RbK2AsBr6 in R3 was studied in r2SCAN with spin–orbit coupling, where its hole-band spin splitting equals 7 meV, its linear spin-splitting coefficient for holes equals 0.09 eV Å, its CB spin splitting equals 8 meV and its linear spin-splitting coefficient of the conduction band equals 0.09 eV Å.
Within r2SCAN with spin–orbit coupling, Cs2GaSb2 in Pnma is found to have a hole-band spin splitting of 0.00 meV, a linear spin-splitting coefficient for holes of 0.00 eV Å, a CB spin splitting of 0.00 meV and a linear spin-splitting coefficient of the conduction band of 0.00 eV Å.
Within r2SCAN with spin–orbit coupling, C16H17ClO6 in C2, monoclinic is found to have a hole-band spin splitting of 0.00 meV and a CB spin splitting of 0.00 meV.
HgAu2F8 in P4/mcc, tetragonal was studied in r2SCAN with spin–orbit coupling, where its hole-band spin splitting equals 0.00 meV, its linear spin-splitting coefficient for holes equals 0.00 eV Å, its CB spin splitting equals 0.00 meV and its linear spin-splitting coefficient of the conduction band equals 0.00 eV Å.
Bi3O4F in P2/c, monoclinic was studied in r2SCAN with spin–orbit coupling, where its hole-band spin splitting equals 0.00 meV, its linear spin-splitting coefficient for holes equals 0.00 eV Å, its CB spin splitting equals 0.00 meV and its linear spin-splitting coefficient of the conduction band equals 0.00 eV Å.
Within r2SCAN with spin–orbit coupling, ScOF in Pbca, orthorhombic is found to have a hole-band spin splitting of 0.00 meV, a linear spin-splitting coefficient for holes of 0.00 eV Å, a CB spin splitting of 0.00 meV and a linear spin-splitting coefficient of the conduction band of 0.00 eV Å.
C5H5AgO4 in P21 was studied in r2SCAN with spin–orbit coupling, where its hole-band spin splitting equals 0.00 meV and its CB spin splitting equals 0.00 meV.
Within r2SCAN with spin–orbit coupling, C7H7CaNO6 in C2/c, monoclinic is found to have a hole-band spin splitting of 0.00 meV, a linear spin-splitting coefficient for holes of 0.00 eV Å, a CB spin splitting of 0.00 meV and a linear spin-splitting coefficient of the conduction band of 0.00 eV Å.
CsPtCuH6 in P312, trigonal was studied in r2SCAN with spin–orbit coupling, where its hole-band spin splitting equals 37 meV, its linear spin-splitting coefficient for holes equals 0.23 eV Å and its CB spin splitting equals 86 meV.
CaB2C6 in Fmm2 was studied in r2SCAN with spin–orbit coupling, where its hole-band spin splitting equals 3 meV and its CB spin splitting equals 1 meV.
C12H14Cl4N4O2Pt in P-1, triclinic was studied in r2SCAN with spin–orbit coupling, where its hole-band spin splitting equals 0.00 meV, its linear spin-splitting coefficient for holes equals 0.00 eV Å, its CB spin splitting equals 0.00 meV and its linear spin-splitting coefficient of the conduction band equals 0.00 eV Å.
SrSn2GeBr8 in P2/m was studied in r2SCAN with spin–orbit coupling, where its hole-band spin splitting equals 0.00 meV, its linear spin-splitting coefficient for holes equals 0.00 eV Å, its CB spin splitting equals 0.00 meV and its linear spin-splitting coefficient of the conduction band equals 0.00 eV Å.